Simulation summary

Within r2SCAN meta-GGA, rhombohedral GaAlO3 (R3c, #161) is found to have a volume of 9.1 Å³ per atom.
triclinic Rb4CuPu3O12 (P1, #1) was studied in r2SCAN+U, where its field gradient Vzz (Cu) equals -9.35 ×10²¹ V/m², its field gradient's asymmetry (Cu) equals 0.03, its quadrupole coupling size (Cu) equals 49.8 MHz and its highest NQR line (Cu) equals 24.9 MHz.
Within r2SCAN + spin-orbit coupling, electrons in InSiTe3 (C2/m) (remark: The undoped crystal's own electrons and holes change the coefficient by 10 μV/K or more up to 10¹⁸ per cm³ at 600 K and up to 10¹⁹ at 900 K, and the second set's often at heavier doping and lower temperature too. Those values hang on the gap, and on giving electrons and holes the same relaxation time. r2SCAN usually makes a gap too narrow. HSE06 gives these bands a gap of 0.91 eV) is found to have a Seebeck coefficient at 900 K (doping 1e+18 per cm³) of -170 μV/K, a Seebeck coefficient at 900 K (doping 1e+19 per cm³) of -404 μV/K, a Seebeck coefficient at 900 K (doping 1e+20 per cm³) of -274 μV/K and a Seebeck coefficient at 900 K (doping 1e+21 per cm³) of -111 μV/K.
Within r2SCAN meta-GGA, tetragonal Nb4FeBi2 (I4/mcm, #140) is found to have an elastic constant (C11) of 171 GPa, an elastic constant (C12) of 53.9 GPa, an elastic constant (C13) of 80.8 GPa, an elastic constant (C33) of 244 GPa, an elastic constant (C44) of 57.2 GPa and an elastic constant (C66) of 60.1 GPa.